| Compound | Space group | Functional | Result |
|---|---|---|---|
| Sm3TaO7 | C2221 | DFT-r2SCAN | refractive index na (E ∥ a) 2.083; refractive index for light polarized along the b axis 2.090; refractive index for polarisation parallel to the c-axis 2.051 |
| C4H12AgNS5 | Cc | DFT-r2SCAN | refractive index for light polarized at θ = 66° from z and φ = 0° from x 1.756; refractive index for light polarized along the b axis 1.812; refractive index for light polarized at θ = 24° from z and φ = 180° from x 2.028 |
| MgRh2SnO6 | R3 | DFT-r2SCAN | ordinary refractive index 2.754; refractive index for polarisation parallel to the c-axis 2.843 |
| BaPdWO6 | P312 | DFT-r2SCAN | ordinary refractive index 2.431; refractive index for polarisation parallel to the c-axis 1.843 |
| Sr2MgAs2 | Cmc21 | DFT-r2SCAN | refractive index na (E ∥ a) 2.742; refractive index for light polarized along the b axis 2.693; refractive index for polarisation parallel to the c-axis 2.741 |
| La3AlS6 | Cmc21 | DFT-r2SCAN | refractive index na (E ∥ a) 2.361; refractive index for light polarized along the b axis 2.327; refractive index for polarisation parallel to the c-axis 2.375 |
| Ag3NbTe2S2 | Cmm2 | DFT-r2SCAN | refractive index na (E ∥ a) 2.562; refractive index for light polarized along the b axis 2.460; refractive index for polarisation parallel to the c-axis 2.395 |